Computed values

amorphous Si78Sc22 oxynitride with 9% N | HSE06 (remark: a learned potential made the glass) | calculated gap with tail states: 4.595 eV